DFT results

Task: estimate the r²SCAN+rVV10 result for Th5SiSb3 (C2/m).
Answer: volume of the unit cell 1056 Å³, number of atoms in the cell 36 and volume per atom 29.34 Å³